Calculated properties

PET-MAD-S 1.6 (machine-learned potential) predicts that RhRbS₂ (R3̄m, #166) has a min. optical phonon freq. at Γ (imag. as negative) of 85.28 cm^-1, an isotropic average of the lattice thermal conductivity tensor at 300 K of 8.968 W/mK, a κ_lat ⊥ c at 300 K of 11.14 W/mK, a c-axis phonon thermal conductivity κph at T = 300 K of 4.620 W/mK and an average κL at 300 K (isotopically pure) of 9.131 W/mK.

PET-OMat-S (machine-learned potential) gives Sn₂InCu₆Rh₃ (C2/m, #12) (applied [010]–[100] shear of +3%) a min. optical phonon freq. at Γ (imag. as negative) of 62.17 cm^-1.

r2SCAN+D3(BJ) predicts that SnIrSe₄ (C2/m, #12) has a min. optical phonon freq. at Γ (imag. as negative) of 64.74 cm^-1.

PBEsol gives CdRb₂GeSe₄ (I4̄2m, #121) a min. optical phonon freq. at Γ (imag. as negative) of 51.51 cm^-1, an average ε∞ of 5.663, a n∞ (orientational average) of 2.380 and a birefringence (ne − no) of 0.338.

PBEsol gives Pt₃V₂ (I4/mmm, #139) a min. optical phonon freq. at Γ (imag. as negative) of 72.94 cm^-1.

r2SCAN gives anatase (TiO₂) (uniaxial ε_[001] = +1.6%, ε⊥ = 0) a min. optical phonon freq. at Γ (imag. as negative) of 131.5 cm^-1.

PBEsol gives NbZnF₆ (P312, #149) a min. optical phonon freq. at Γ (imag. as negative) of 107.2 cm^-1.

GFN1-xTB (tight binding) gives Al₄PAs₂Sb (P4̄m2, #115) (keeping the Ga₄PAs₂Sb lattice) a min. optical phonon freq. at Γ (imag. as negative) of 39.20 cm^-1.

PET-OMAD-S (machine-learned potential) predicts that Zr₂SiN (R3̄m, #166) has a min. optical phonon freq. at Γ (imag. as negative) of 131.3 cm^-1.

PBEsol gives Cu₃Ir (I4/mmm, #139) a min. optical phonon freq. at Γ (imag. as negative) of 144.9 cm^-1, a basal-plane resistivity due to electron-phonon scattering at 300 K of 14.59 micro-ohm cm, a phonon contribution to the c-axis resistivity at 300 K of 29.99 micro-ohm cm, an electron-phonon coupling parameter of 0.180 and a mean free path le of conduction electrons at 300 K of 7.988 nm.

PET-OMat-S+D3(BJ) (machine-learned potential) gives S (Cmme, #67) (pressurized to 0.5 GPa) (remark: doubtful: it relaxed to a cell whose proportions differ from the given one's by over 8%) a min. optical phonon freq. at Γ (imag. as negative) of 55.98 cm^-1.

PET-OMat-S (machine-learned potential) gives CuAlRu₂ (R3̄m, #166) a min. optical phonon freq. at Γ (imag. as negative) of 78.50 cm^-1.

r2SCAN predicts that NaAl2BiO6 (R3) (on the lattice of NaTi2BiO6) has a min. optical phonon freq. at Γ (imag. as negative) of 133.7 cm^-1.

PET-OMat-S (machine-learned potential) gives NiNbSi (P6₃mc, #186) a min. optical phonon freq. at Γ (imag. as negative) of 163.4 cm^-1.

PBEsol predicts that RuTaNbC (P6̄m2, #187) has a min. optical phonon freq. at Γ (imag. as negative) of 44.80 cm^-1, a basal-plane resistivity due to electron-phonon scattering at 300 K of 33.06 micro-ohm cm, a phonon contribution to the c-axis resistivity at 300 K of 81.69 micro-ohm cm, an electron-phonon coupling parameter of 0.870 and a mean free path le of conduction electrons at 300 K of 2.620 nm.

Measurements on unstrained ZnS (cubic, F-43m) find an electronic permittivity of 5.13. Measurements on unstrained ZnS (phase not stated) find a refractive index of 2.35 (at 589 nm, 293 K). r2SCAN gives 4H-ZnS (P6₃mc, #186) (under uniaxial strain of +1% in the [112̄0] direction) a min. optical phonon freq. at Γ (imag. as negative) of 56.73 cm^-1, an average ε∞ of 5.410 and a n∞ (orientational average) of 2.326.

r2SCAN gives HfCd₂O₄ (C2/m, #12) a min. optical phonon freq. at Γ (imag. as negative) of 55.88 cm^-1.

PBEsol predicts that PdV₅ (Cmmm, #65) (keeping the Nb₅Pd lattice) has a min. optical phonon freq. at Γ (imag. as negative) of 42.53 cm^-1.

rev-vdW-DF2 predicts that PtPd2Al (P4/mmm) has a min. optical phonon freq. at Γ (imag. as negative) of 110.6 cm^-1.

PBEsol predicts that CaCdSn (P63mc) (on the lattice of SrCdSn) has a min. optical phonon freq. at Γ (imag. as negative) of 62.99 cm^-1.

HSE06 predicts that BiNi₄In₄Sb₃ (P4̄3m, #215) has a min. optical phonon freq. at Γ (imag. as negative) of 59.15 cm^-1.

PBEsol predicts that HgCdSTe (Pmm2, #25) (+1.6% equibiaxial strain in (001), other strain components zero) has a min. optical phonon freq. at Γ (imag. as negative) of 17.10 cm^-1.

PET-OMat-S+D3(BJ) (machine-learned potential) predicts that NbO₂F (Cc, #9) has a min. optical phonon freq. at Γ (imag. as negative) of 70.13 cm^-1.

PET-OMat-S (machine-learned potential) gives Ru5Au (P4/mmm) a min. optical phonon freq. at Γ (imag. as negative) of 75.99 cm^-1.

PBEsol gives Sr₃BaCl₄I₄ (I4mm, #107) (keeping the BaSr₃Cl₄Br₄ lattice) a min. optical phonon freq. at Γ (imag. as negative) of 34.56 cm^-1, an average ε∞ of 3.978, a n∞ (orientational average) of 1.995 and a birefringence (ne − no) of -0.075.

r2SCAN predicts that Al₂In₃PSb₄ (R3m, #160) has a min. optical phonon freq. at Γ (imag. as negative) of 28.95 cm^-1.

SOGGA11 predicts that Pb₂BeMgAs₄ (I4̄, #82) has a min. optical phonon freq. at Γ (imag. as negative) of 28.48 cm^-1.

MACE-MPA-0 (machine-learned potential) gives CdAl4P4Te (R3m) a min. optical phonon freq. at Γ (imag. as negative) of 33.72 cm^-1.

PBEsol predicts that CuScSe₂ (P3̄m1, #164) has a min. optical phonon freq. at Γ (imag. as negative) of 63.20 cm^-1.

PBEsol gives ordered Mg₀.₅Zn₀.₅Sc (P4mm, #99) a min. optical phonon freq. at Γ (imag. as negative) of 126.7 cm^-1, a basal-plane resistivity due to electron-phonon scattering at 300 K of 35.05 micro-ohm cm, a phonon contribution to the c-axis resistivity at 300 K of 74.09 micro-ohm cm, an electron-phonon coupling parameter of 0.511 and a mean free path le of conduction electrons at 300 K of 3.194 nm.

BEEF-vdW predicts that TaNbMn2 (P4/mmm) has a min. optical phonon freq. at Γ (imag. as negative) of 111.1 cm^-1.

r2SCAN predicts that Pd₂ZrO₆ (P3̄1m, #162) (uniaxial ε_[11̄00] = +1%, ε⊥ = 0) has a min. optical phonon freq. at Γ (imag. as negative) of 192.5 cm^-1, an average ε∞ of 8.846 and a n∞ (orientational average) of 2.974.